- Mn₂GeCl₆ (#12): r2SCAN+U+rVV10 Mn-site V_zz -1.52 ×10²¹ V/m², η_Q(Mn) 0.19, magnitude of e²qQ/h at the Mn site 12.2 MHz, maximum manganese nuclear quadrupole resonance (NQR) frequency 3.62 MHz, Ge-site V_zz -2.19 ×10²¹ V/m², η_Q(Ge) 0.33
- YBi₂IrO₈ (#65): r²SCAN Y-site V_zz 12.8 ×10²¹ V/m², η_Q(Y) 0.14, Bi-site V_zz 14.1 ×10²¹ V/m², η_Q(Bi) 0.75, magnitude of e²qQ/h at the Bi site 144 MHz, maximum bismuth nuclear quadrupole resonance (NQR) frequency 22.8 MHz
- Li₂Mg₃Cl₈ (#12): r²SCAN Li-site V_zz 0.024 ×10²¹ V/m², η_Q(Li) 0.20, magnitude of e²qQ/h at the Li site 0.023 MHz, maximum lithium nuclear quadrupole resonance (NQR) frequency 0.012 MHz
- CsKCd2Cl6 (Cmcm): r2SCAN+rVV10 Cs-site V_zz -3.25 ×10²¹ V/m², η_Q(Cs) 0.77, magnitude of e²qQ/h at the Cs site 0.270 MHz, maximum cesium nuclear quadrupole resonance (NQR) frequency 0.054 MHz, K-site V_zz 0.74 ×10²¹ V/m², η_Q(K) 0.40
- K2GeSi3O9 (P63/m): r²SCAN K-site V_zz 3.30 ×10²¹ V/m², η_Q(K) 0.00, magnitude of e²qQ/h at the K site 4.81 MHz, maximum potassium nuclear quadrupole resonance (NQR) frequency 2.40 MHz, Ge-site V_zz -1.29 ×10²¹ V/m², η_Q(Ge) 0.00
- K3CrS4 (Fmm2): r2SCAN+rVV10 Cr-site V_zz -1.79 ×10²¹ V/m², η_Q(Cr) 0.12, magnitude of e²qQ/h at the Cr site 6.51 MHz, maximum chromium nuclear quadrupole resonance (NQR) frequency 3.26 MHz
- Y₂Ag₃Zn (#69): r²SCAN Zn-site V_zz 8.96 ×10²¹ V/m², η_Q(Zn) 0.06, magnitude of e²qQ/h at the Zn site 26.4 MHz, maximum zinc nuclear quadrupole resonance (NQR) frequency 7.93 MHz
- Ca2Pd3Zn (R-3m): r²SCAN Ca-site V_zz -0.08 ×10²¹ V/m², η_Q(Ca) 0.00, magnitude of e²qQ/h at the Ca site 0.081 MHz, maximum calcium nuclear quadrupole resonance (NQR) frequency 0.017 MHz, Pd-site V_zz -12.3 ×10²¹ V/m², η_Q(Pd) 0.71
- TaMo3 (Immm): r²SCAN Ta-site V_zz -1.93 ×10²¹ V/m², η_Q(Ta) 0.33, magnitude of e²qQ/h at the Ta site 148 MHz, maximum tantalum nuclear quadrupole resonance (NQR) frequency 31.4 MHz
- Zr₄Ti₂C₃S₃ (#15): r²SCAN Ti-site V_zz 1.57 ×10²¹ V/m², η_Q(Ti) 0.42, magnitude of e²qQ/h at the Ti site 9.37 MHz, maximum titanium nuclear quadrupole resonance (NQR) frequency 1.97 MHz
- Ca₃Mg₄Au₄ (#71): r²SCAN Mg-site V_zz -0.69 ×10²¹ V/m², η_Q(Mg) 0.25, magnitude of e²qQ/h at the Mg site 3.32 MHz, maximum magnesium nuclear quadrupole resonance (NQR) frequency 0.985 MHz
- Mo₃Al₂C (#213): r²SCAN Mo-site V_zz -12.7 ×10²¹ V/m², η_Q(Mo) 0.87, magnitude of e²qQ/h at the Mo site 6.75 MHz, maximum molybdenum nuclear quadrupole resonance (NQR) frequency 1.82 MHz, Al-site V_zz -0.79 ×10²¹ V/m², η_Q(Al) 0.00
- C₃H₂CuN₇ (#14): r2SCAN+rVV10 Cu-site V_zz 2.91 ×10²¹ V/m², η_Q(Cu) 0.94, magnitude of e²qQ/h at the Cu site 15.5 MHz, maximum copper nuclear quadrupole resonance (NQR) frequency 8.81 MHz
- Pt₂CuAu (#12): r²SCAN Cu-site V_zz -1.47 ×10²¹ V/m², η_Q(Cu) 0.35, magnitude of e²qQ/h at the Cu site 7.83 MHz, maximum copper nuclear quadrupole resonance (NQR) frequency 4.00 MHz
- Mg₃TiPt₂ (#227): r²SCAN Mg-site V_zz -2.18 ×10²¹ V/m², η_Q(Mg) 0.49, magnitude of e²qQ/h at the Mg site 10.5 MHz, maximum magnesium nuclear quadrupole resonance (NQR) frequency 3.02 MHz, Ti-site V_zz -4.73 ×10²¹ V/m², η_Q(Ti) 0.00
- BaZr(BO₃)₂ (barium zirconium borate) (#167): r²SCAN O-site V_zz -5.38 ×10²¹ V/m², η_Q(O) 0.93, magnitude of e²qQ/h at the O site 3.33 MHz, maximum oxygen nuclear quadrupole resonance (NQR) frequency 0.892 MHz
- RbK₃Sb₂O₅ (#8): r²SCAN Rb-site V_zz 6.67 ×10²¹ V/m², η_Q(Rb) 0.48, magnitude of e²qQ/h at the Rb site 21.5 MHz, maximum rubidium nuclear quadrupole resonance (NQR) frequency 11.2 MHz
- TiMnPd₄ (#12): r²SCAN Ti-site V_zz -1.86 ×10²¹ V/m², η_Q(Ti) 0.97, magnitude of e²qQ/h at the Ti site 11.1 MHz, maximum titanium nuclear quadrupole resonance (NQR) frequency 2.14 MHz, Mn-site V_zz -1.85 ×10²¹ V/m², η_Q(Mn) 0.39
- Ni8Ge2Si (Immm): r²SCAN Ge-site V_zz 1.05 ×10²¹ V/m², η_Q(Ge) 0.10, magnitude of e²qQ/h at the Ge site 4.96 MHz, maximum germanium nuclear quadrupole resonance (NQR) frequency 0.826 MHz, Si-site V_zz 1.00 ×10²¹ V/m², η_Q(Si) 0.90
- Ba2UO5 (C2/c): r²SCAN Ba-site V_zz 12.0 ×10²¹ V/m², η_Q(Ba) 0.19, magnitude of e²qQ/h at the Ba site 68.6 MHz, maximum barium nuclear quadrupole resonance (NQR) frequency 34.5 MHz, U-site V_zz 39.9 ×10²¹ V/m², η_Q(U) 0.41
- Hf₆IrGa₂ (#189): r²SCAN Ga-site V_zz 9.94 ×10²¹ V/m², η_Q(Ga) 0.00, magnitude of e²qQ/h at the Ga site 41.1 MHz, maximum gallium nuclear quadrupole resonance (NQR) frequency 20.5 MHz
- K₂AuBr₇ (#139): r2SCAN+rVV10 K-site V_zz 0.007 ×10²¹ V/m², η_Q(K) 0.00, magnitude of e²qQ/h at the K site 0.0098 MHz, maximum potassium nuclear quadrupole resonance (NQR) frequency 0.0049 MHz
- Mg₂In₉Bi (#123): r²SCAN Mg-site V_zz 0.09 ×10²¹ V/m², η_Q(Mg) 0.00, magnitude of e²qQ/h at the Mg site 0.425 MHz, maximum magnesium nuclear quadrupole resonance (NQR) frequency 0.127 MHz, Bi-site V_zz 17.6 ×10²¹ V/m², η_Q(Bi) 0.00
- FrNi(CO₃)₂ (#148): r2SCAN+U Fr-site V_zz -51.5 ×10²¹ V/m², η_Q(Fr) 0.00, Ni-site V_zz 0.09 ×10²¹ V/m², η_Q(Ni) 0.01, magnitude of e²qQ/h at the Ni site 0.352 MHz, maximum nickel nuclear quadrupole resonance (NQR) frequency 0.176 MHz
- LaAc₂ThBi₄ (#10): r2SCAN+rVV10 La-site V_zz 0.50 ×10²¹ V/m², η_Q(La) 0.07, magnitude of e²qQ/h at the La site 2.49 MHz, maximum lanthanum nuclear quadrupole resonance (NQR) frequency 0.533 MHz, Th-site V_zz -1.90 ×10²¹ V/m², η_Q(Th) 0.20
- CsAuBr₂ (#166): r2SCAN+rVV10 Cs-site V_zz 7.64 ×10²¹ V/m², η_Q(Cs) 0.00, magnitude of e²qQ/h at the Cs site 0.633 MHz, maximum cesium nuclear quadrupole resonance (NQR) frequency 0.136 MHz, Br-site V_zz 36.2 ×10²¹ V/m², η_Q(Br) 0.00
- KTlTaBr₆ (#163): r2SCAN+rVV10 K-site V_zz 0.70 ×10²¹ V/m², η_Q(K) 0.46, magnitude of e²qQ/h at the K site 1.02 MHz, maximum potassium nuclear quadrupole resonance (NQR) frequency 0.528 MHz, Tl-site V_zz 7.20 ×10²¹ V/m², η_Q(Tl) 0.22
- CuGaCl₄ (#33): r²SCAN Cu-site V_zz -1.33 ×10²¹ V/m², η_Q(Cu) 0.87, magnitude of e²qQ/h at the Cu site 7.09 MHz, maximum copper nuclear quadrupole resonance (NQR) frequency 3.96 MHz, Ga-site V_zz 0.31 ×10²¹ V/m², η_Q(Ga) 0.52
- Nb3Ru4Al (P4/mmm): r²SCAN Al-site V_zz -0.95 ×10²¹ V/m², η_Q(Al) 0.00, magnitude of e²qQ/h at the Al site 3.38 MHz, maximum aluminum nuclear quadrupole resonance (NQR) frequency 1.01 MHz
- LaNiSi₃ (#65): r²SCAN La-site V_zz -3.03 ×10²¹ V/m², η_Q(La) 0.42, magnitude of e²qQ/h at the La site 15.1 MHz, maximum lanthanum nuclear quadrupole resonance (NQR) frequency 3.18 MHz, Ni-site V_zz -3.93 ×10²¹ V/m², η_Q(Ni) 0.30
- Sc₄FeAg (#15): r²SCAN Fe-site V_zz -4.52 ×10²¹ V/m², η_Q(Fe) 0.02, Ag-site V_zz 6.88 ×10²¹ V/m², η_Q(Ag) 0.89
- AlTi₂O₅ (#63): r2SCAN+U Al-site V_zz 0.36 ×10²¹ V/m², η_Q(Al) 0.74, magnitude of e²qQ/h at the Al site 1.26 MHz, maximum aluminum nuclear quadrupole resonance (NQR) frequency 0.349 MHz, Ti-site V_zz -4.08 ×10²¹ V/m², η_Q(Ti) 0.60